With r2SCAN, we obtain for Hf$_{2}$MnZn$_{6}$ [P-3m1] a volume per atom of 15.7 Å^3/atom.
Calculations on the Ga$_{8}$BiAs$_{7}$(100) surface [F-43m] (terminated by half a plane of Ga over 4 As, 4 Ga and BiAs$_{3}$ and, on the other side, terminated by half a plane of Ga over BiAs$_{3}$, 4 Ga and 4 As) with r2SCAN yield a surface energy averaged over both terminations of 0.88 J/m^2 and a mean surface stress (f$_{xx}$ + f$_{yy}$)/2 (tension positive) of 0.5 N/m.
With PET-OMat-S (machine-learned potential), we obtain for Zr$_{4}$Pt$_{7}$Ge$_{6}$ [Im-3m] a lowest ω$_{opt}$(Γ) (< 0 if imaginary) of -86.97 cm^-1.
With HSE06, we obtain for ZrMnZnCu$_{3}$ [R3m] a near-Fermi-level density of states (DOS, window half-width ≈ 0.4 eV) of 0.303 states/eV per atom, a spin polarization around the Fermi energy of -55.96 % and a maximum site-projected spin moment of 4.397 μB.
With HSE06, we obtain for CaPdO$_{3}$ [P6$_{3}$mc] a lattice parameter a of 5.465 Å, a unit-cell parameter c of 5.287 Å, a ρ of 4.723 g/cm³ and an average distance from each atom to its closest neighbor of 2.030 Å.
Calculations on CsBeF$_{3}$ [Pnma] with GW (G₀W₀@r2SCAN) yield a calculated minimum vertical gap between the valence and conduction bands of 11.55 eV, a quasiparticle weight at the valence band maximum of 0.82, a quasiparticle renormalization factor Z at the CBM of 0.90, a bandgap calculated with spin–orbit coupling (SOC) of 11.51 eV and a calculated min. direct gap (incl. SOC) of 11.55 eV.
With DD-PBE0, we obtain for Ba$_{2}$RuH$_{6}$ [Fm-3m] a calculated minimum direct band gap of 4.103 eV.
Calculations on Sn$_{2}$Ge$_{7}$Si$_{3}$ [P3m1] (shear strain of +3% between the [1-100] and [11-20] directions) with PBEsol yield an energy difference ΔE with respect to the unstrained lattice of 2.580 meV per atom and a shear stress τ of 0.984 GPa.
Calculations on Sc4RuAg3 [P4/mmm] with PBEsol yield a calculated energy gap of 0.00 eV.
With r2SCAN, we obtain for PrSbO$_{4}$ [P2$_{1}$/c] an elastic stiffness constant C$_{44}$ of 63.6 GPa, an elastic stiffness constant C$_{55}$ of 48.1 GPa, an elastic stiffness constant C$_{66}$ of 57.0 GPa, an elastic stiffness constant C$_{15}$ of 28.3 GPa, an elastic stiffness constant C$_{25}$ of 28.8 GPa and an elastic stiffness constant C$_{35}$ of 46.7 GPa.
Calculations on Mn3Si4 [I4/mmm] with r2SCAN yield an average partial charge on manganese by Bader partitioning of -0.19 e and an average partial charge on silicon by Bader partitioning of 0.14 e.
Calculations on Mg2NiGaO6 [R3] (+1% biaxial strain in the (0001) plane) with PBEsol+DMFT yield a largest long-lived d-shell local moment in the paramagnetic state of 0.066 μB, a maximum instantaneous local moment of a d shell of 1.209 μB and an effective mass enhancement of 1.048.